ScTi2In3 (Cmmm) / PET-MAD-S 1.6 (machine-learned potential) / lowest zone-center optical phonon frequency (negative if imaginary): 110.9 1/cm
LaCu2Zn3 (P6/mmm) / SevenNet-l3i5 (machine-learned potential) / lowest zone-center optical phonon frequency (negative if imaginary): 73.26 1/cm
Mg2Cd2HgTe5 (R3m), -3.6% (0001) biaxial strain, out-of-plane dimension fixed / PBEsol / lowest zone-center optical phonon frequency (negative if imaginary): 13.70 1/cm
Sc6YGaO12 (R-3) / PBEsol / lowest zone-center optical phonon frequency (negative if imaginary): 118.2 1/cm
BaCaPt2O6 (Amm2) / r2SCAN / lowest zone-center optical phonon frequency (negative if imaginary): 90.60 1/cm / average ε∞: 7.078 / direction-averaged n(0): 2.660
Ba3PbW2O6F8 (P1) / PET-OMat-S (machine-learned potential) / lowest zone-center optical phonon frequency (negative if imaginary): 39.01 1/cm
Sr5CaAg4Zn2 (C2/m), at p = 4 GPa / SevenNet-0 (machine-learned potential) / lowest zone-center optical phonon frequency (negative if imaginary): 28.55 1/cm
Y2AgGe (Amm2) / HSE03 / lowest zone-center optical phonon frequency (negative if imaginary): 87.69 1/cm
Rb2SCl6 (Fm-3m), [111] axis strained by +1%, remaining dimensions unchanged / PBEsol+D3(BJ) / lowest zone-center optical phonon frequency (negative if imaginary): 59.62 1/cm / average ε∞: 4.038 / direction-averaged n(0): 2.009 / ne − no: -0.011
BaPbGe2O6 (Fm-3m) / PBEsol / lowest zone-center optical phonon frequency (negative if imaginary): 51.37 1/cm
Al5P2As2Sb (R3m), at p = 3 GPa / r2SCAN / lowest zone-center optical phonon frequency (negative if imaginary): 46.93 1/cm
BaAl2O4 (Ama2), -1% biaxial strain in the (001) plane / r2SCAN / lowest zone-center optical phonon frequency (negative if imaginary): 31.56 1/cm / average ε∞: 2.875 / direction-averaged n(0): 1.696; vs measured: unstrained BaAl2O4 (P63): refractive index = 1.683 (at 589 nm)
HfZrLi2 (P4mm), same cell size and shape as HfZrAg2 / r2SCAN / lowest zone-center optical phonon frequency (negative if imaginary): 131.1 1/cm
SrAl2S4 (I422) / HISS / lowest zone-center optical phonon frequency (negative if imaginary): 63.63 1/cm
Mg2BN2Br (C2/c), at p = 4 GPa / r2SCAN / lowest zone-center optical phonon frequency (negative if imaginary): 69.75 1/cm / average ε∞: 3.566 / direction-averaged n(0): 1.888
MgCa2F6 (P-31m), -1.5% uniaxial strain along [0001] / PBEsol / lowest zone-center optical phonon frequency (negative if imaginary): -69.33 1/cm / average ε∞: 2.191 / direction-averaged n(0): 1.480 / ne − no: -0.047
Nb10SnPb (C2/m), -0.75% uniaxial strain parallel to [100] / PBEsol / lowest zone-center optical phonon frequency (negative if imaginary): 63.51 1/cm
CoGaAl2 (Cmcm) / PET-OMat-S (machine-learned potential) / lowest zone-center optical phonon frequency (negative if imaginary): 91.91 1/cm
KNaTl2Cl4 (P2/m), same cell size and shape as KNaTl2Br4 / r2SCAN / lowest zone-center optical phonon frequency (negative if imaginary): -34.20 1/cm / average ε∞: 2.852 / direction-averaged n(0): 1.689
Y2FeZnC (P4/mmm), +3.6% uniaxial strain parallel to [110] / HSE12s / lowest zone-center optical phonon frequency (negative if imaginary): 64.78 1/cm
V2Ru3Zn (P4/mmm) / r2SCAN / lowest zone-center optical phonon frequency (negative if imaginary): 118.3 1/cm
lautite (CuAsS) / PBEsol / lowest zone-center optical phonon frequency (negative if imaginary): 43.03 1/cm / lattice thermal conductivity (κxx + κyy + κzz)/3 at 300 K: 9.480 W/m-K / directionally averaged lattice thermal conductivity at 300 K without isotope scattering: 9.539 W/m-K
Te3SeO8 (C2) / HSE06 / lowest zone-center optical phonon frequency (negative if imaginary): -36.39 1/cm
La2PdSn3 (Cm) / MACE-MPA-0 (machine-learned potential) / lowest zone-center optical phonon frequency (negative if imaginary): 51.99 1/cm